Simulation summary

Task: estimate the r²SCAN result for CCo3Zn (space group Pm-3m).
Answer: saturation magnetisation μ_0M_s 0.00 T and energy of the lowest non-ferromagnetic order relative to the ferromagnetic state -7 meV per magnetic atom

Q: What does r²SCAN give for Fe7Ir (space group Im-3m)?
A: The saturation magnetisation μ_0M_s is 2.38 T and the spin polarisation P(E_F) is -66 %.

Task: estimate the r²SCAN result for Ni14PtRh (space group Amm2).
Answer: saturation magnetisation μ_0M_s 0.74 T and spin polarisation P(E_F) -69 %

Task: estimate the r²SCAN+rVV10 result for Ag3Cl6I2Np (space group C2/m).
Answer: saturation magnetisation μ_0M_s 0.074 T

Q: What does r²SCAN+U give for kröhnkite (Na2Cu(SO4)2·2H2O)?
A: The saturation magnetisation μ_0M_s is 0.061 T.

Q: What does r²SCAN give for C5Ca4Ni2Ru (space group C2/m)?
A: The saturation magnetisation μ_0M_s is 0.018 T and the spin polarisation P(E_F) is 11 %.

Q: What does r²SCAN+U give for K2O14Pu3Se2 (space group P-1)?
A: The saturation magnetisation μ_0M_s is 0.20 T.

Q: What does r²SCAN give for B2NpRhRu2 (space group Cmmm)?
A: The saturation magnetisation μ_0M_s is 0.51 T and the spin polarisation P(E_F) is 60 %.

Task: estimate the r²SCAN result for F6LiNbRb (space group P-31c).
Answer: saturation magnetisation μ_0M_s 0.077 T

Q: What does r²SCAN+U give for GeMnO6Pt (space group P-31c)?
A: The saturation magnetisation μ_0M_s is 0.40 T.

Q: What does r²SCAN+U give for KO5PuV (space group C2/c)?
A: The saturation magnetisation μ_0M_s is 0.35 T.

Task: estimate the r²SCAN result for AuCa4 (space group Pm-3m).
Answer: saturation magnetisation μ_0M_s 0.009 T and spin polarisation P(E_F) 13 %